First-principles data

Ti2Ta2SeS (Imma) was studied in BEEF-vdW, where its calculated E_gap equals 0.00 eV.
Fm-3m NaBr(100) on Fm-3m SrS(100) was studied in r2SCAN+rVV10 with HSE06 band edges, where its hole barrier from the film into the substrate equals -1.47 eV and its electron barrier from the substrate into the film equals 0.450 eV.
Within DFT (LDA), Zr4C3P (Pm-3m) is found to have a bulk modulus of 213 GPa.
Ba2Y2Te3SeH2 (Fmmm) was studied in PET-OMAD-S (machine-learned potential), where its GH equals 25.79 GPa, its Young's modulus (Voigt–Reuss–Hill average) equals 64.36 GPa, its largest normal-mode wavenumber at the simulation cell's Brillouin-zone center equals 1501 cm-1, its mixing enthalpy with respect to P4/mmm BaYSe2H and P4/mmm BaYTe2H equals 8.582 meV per atom, its Poisson's ratio νH in the Hill approximation equals 0.248 and its vL (polycrystal) equals 3.831 km/s.
Within r2SCAN+rVV10, La5In2Se2 (lanthanum indium selenide) (Cmce) is found to have an average volume per atom of 30.0 A^3/atom.
Within DFT-r2SCAN, K2NaCo(CN)6 (P21/c) is found to have an electron effective mass at 11° from the normal to the bc plane of 24 m_e, an effective electron mass in the b direction of 38 m_e and a conduction-band effective mass at 11° from the c axis of 44 m_e.
P63/mmc Pr(0001) on I-4 Zr3Te(101) was studied in r2SCAN+rVV10, where its interface separation energy equals 1.99 J m-2, its d_min (film–substrate) equals 2.97 Å and its Φ(film) − Φ(substrate) equals -0.0403 eV.
Within DFT-r2SCAN, intermetallic Mn3Ru4Ga (Pmmm) is found to have a CIELAB lightness of 80, a CIELAB a* (+ red, − green) of 1, a CIELAB b* of -2 and a C* (CIELAB color) of 3.
Ge2TeS (P21/m) was studied in DFT-r2SCAN, where its Ge-projected ⟨ωph⟩ equals 111 cm-1, its Te-projected ⟨ωph⟩ equals 91 cm-1 and its S-projected ⟨ωph⟩ equals 195 cm-1.
SnC6Si (Amm2) was studied in DFT (LDA) (remark: doubtful: it includes the strain energy of another functional's geometry), where its E_f equals 0.81 eV atom⁻¹.
intermetallic HoMn2 (P63/mmc) was studied in DFT-r2SCAN, where its total solar absorptance of a smooth, flat surface equals 46 %, its visible light transmission (VLT) at 10 nm film thickness equals 30 %, its plasmonic figure of merit −ε′/ε″ at 633 nm equals 0.09, its reflectance (633 nm) equals 53 %, its mean interband contribution to Im ε between 800 and 2500 nm equals 35.0 and its average C_abs/V of a small sphere in water (λ = 700–1350 nm) equals 5.4 μm² per μm³.
intermetallic Ca2Au3Ga (Pmm2) was studied in DFT-r2SCAN, where its Re εr at 633 nm wavelength equals -6.7 and its optical dielectric constant (imaginary part, 633 nm) equals 8.2.
intermetallic La2Ag3Al (Cm) was studied in DFT-r2SCAN, where its elastic constant C46 equals 4.6 GPa.
La2FeC4 (lanthanum iron carbide) (Ibam) was studied in DFT-r2SCAN, where its La-site Vzz equals -2.98 ×10²¹ V/m², its EFG asymmetry parameter η at the La site equals 0.12, its abs(CQ) for La equals 14.8 MHz, its highest La NQR frequency equals 3.18 MHz, its Fe-site Vzz equals -3.46 ×10²¹ V/m² and its EFG asymmetry parameter η at the Fe site equals 0.10.
LiCdBr3 (lithium cadmium bromide) (C2/m) was studied in r2SCAN+D3(BJ), where its average volume per atom equals 29.0 A^3/atom.
the Gd3GaO6 (110)/NaHoS2 (0001) heterojunction was studied in r2SCAN+rVV10 with HSE06 band edges (remark: 4f levels left out), where its hole barrier from the film into the substrate equals -1.51 eV and its electron barrier from the substrate into the film equals 0.70 eV.